Simulation summary

Formula & Symmetry & Theory & Result & measured \\
\hline
LiAc$_{2}$SbS$_{6}$ & P2$_{1}$/c & DFT-r2SCAN & energy above hull 31 meV/atom; cohesive energy 4.48 eV/atom; density 5.43 g/cm³; formation energy with spin-orbit coupling -1.582 eV/atom & - \\
Ba3Ga2SnO8 & P-3m1 & DFT-r2SCAN & energy above hull 66 meV/atom; cohesive energy 5.17 eV/atom; density 6.13 g/cm³; formation energy with spin-orbit coupling -2.471 eV/atom & - \\
NaTlPuF$_{6}$ & P$\bar{3}$1c & DFT-r2SCAN & energy above hull 82 meV/atom; cohesive energy 4.52 eV/atom; density 5.44 g/cm³; formation energy with spin-orbit coupling -3.213 eV/atom & - \\
Rb$_{2}$VO(P$_{2}$O$_{7}$) & P2$_{1}$2$_{1}$2$_{1}$ & r²SCAN+U & energy above hull 0.0 meV/atom; density 3.27 g/cm³ & - \\
polonium(IV) oxide & Fm$\bar{3}$m & DFT-r2SCAN & energy above hull 73 meV/atom; cohesive energy 3.63 eV/atom; density 9.87 g/cm³; formation energy with spin-orbit coupling -0.777 eV/atom & density = 8.9 g/cm³ (cubic, 298 K), formation enthalpy = -60 kcal/mol (298 K) \\
europium dihydride & Pnma & DFT-r2SCAN & energy above hull 0.0 meV/atom; cohesive energy 2.97 eV/atom; density 6.38 g/cm³ & - \\
KInBr$_{3}$ & P$\bar{3}$ & r²SCAN+rVV10 & energy above hull 0.0 meV/atom; cohesive energy 2.99 eV/atom; density 3.92 g/cm³ & - \\
Ba$_{2}$PaIrO$_{6}$ & Fm$\bar{3}$m & DFT-r2SCAN & energy above hull 12 meV/atom; cohesive energy 6.34 eV/atom; density 8.80 g/cm³; formation energy with spin-orbit coupling -2.895 eV/atom & - \\
Ba$_{3}$Be$_{2}$O$_{5}$ & P2$_{1}$/c & DFT-r2SCAN & energy above hull 10 meV/atom; cohesive energy 5.67 eV/atom; density 5.11 g/cm³ & - \\
LiUNbO$_{6}$ & P2$_{1}$/c & DFT-r2SCAN & energy above hull 0.0 meV/atom; cohesive energy 6.40 eV/atom; density 5.89 g/cm³; formation energy with spin-orbit coupling -3.022 eV/atom & - \\
C10H26O6P2Sn & P-1 & r²SCAN+rVV10 & energy above hull 101 meV/atom; cohesive energy 4.20 eV/atom; density 1.73 g/cm³; formation energy with spin-orbit coupling -0.519 eV/atom & - \\
Ba$_{6}$Bi$_{2}$SbI$_{3}$ & C2/m & r²SCAN+rVV10 & energy above hull 0.0 meV/atom; cohesive energy 3.74 eV/atom; density 5.27 g/cm³; formation energy with spin-orbit coupling -1.600 eV/atom & - \\
Cs$_{3}$YAc$_{2}$S$_{6}$ & C2/m & r²SCAN+rVV10 & energy above hull 16 meV/atom; cohesive energy 4.91 eV/atom; density 4.82 g/cm³; formation energy with spin-orbit coupling -2.172 eV/atom & - \\
Ra$_{3}$In$_{2}$O$_{5}$Cl$_{2}$ & I4/mmm & DFT-r2SCAN & energy above hull 0.0 meV/atom; cohesive energy 4.60 eV/atom; density 7.35 g/cm³; formation energy with spin-orbit coupling -2.434 eV/atom & - \\
Mn$_{2}$O$_{3}$F & Amm2 & r²SCAN+U & energy above hull 34 meV/atom; density 4.71 g/cm³ & - \\
monoclinic CsAcHgS3 & P21/m, #11 & r²SCAN+rVV10 & energy above hull 73 meV/atom; cohesive energy 3.93 eV/atom; density 5.40 g/cm³; formation energy with spin-orbit coupling -1.503 eV/atom & - \\